Simulation summary

Formula, Space group, Method, Energy at which direct absorption first reaches 1 per micrometre [eV], Computed optical absorption onset relative to E_g [eV], Energy at which direct absorption first reaches 10 per micrometre [eV], 589 nm absorption coefficient due to k-conserving transitions [per μm], Ideal solar cell efficiency for a 0.5 μm thick absorber with direct absorption only [%]
Cs2UIBr5, I4mm, r2SCAN+U shifted to the HSE06 gap, 3.14, 0.21, 4.96, 0.00, 1.6